{"compound": "Cd3ZnSe4", "space_group": "R3m", "method": "DFT-LDA", "unit cell volume (hexagonal axes) [Å³]": 625.3, "number of atoms in the cell": 24, "volume per atom [Å³]": 26.05}
{"compound": "beta-TaNO", "space_group": "P21/c", "method": "CHGNet 0.3.0 (machine-learned potential)", "unit cell volume (12 atoms) [Å³]": 131.4, "volume per atom [Å³]": 10.95}
{"compound": "fct FePt", "method": "AM05", "remark": "not the ground state", "unit cell volume [Å³]": 26.46, "number of atoms in the cell": 2}
{"compound": "Sn4Pb2Se5Te", "space_group": "P3m1", "method": "GGA-PBEsol", "unit cell volume [Å³]": 332.9, "number of formula units Z": 1}
{"compound": "BeCaAs2", "space_group": "P2_1/m", "method": "r²SCAN", "unit cell volume [Å³]": 153.4, "number of formula units Z": 2}
{"compound": "ZnSr2PN", "space_group": "P2_1/m", "method": "r²SCAN", "unit cell volume [Å³]": 216.9, "number of atoms in the cell": 10, "volume per atom [Å³]": 21.69}
{"compound": "Tl7O2F3", "space_group": "R3m", "method": "HSE06+D3", "unit cell volume (hexagonal axes, 36 atoms) [Å³]": 815.4}
{"compound": "InSc6YN8", "space_group": "Pm", "method": "DFT-LDA", "unit cell volume [Å³]": 183.8, "number of formula units Z": 1, "volume per atom [Å³]": 11.49}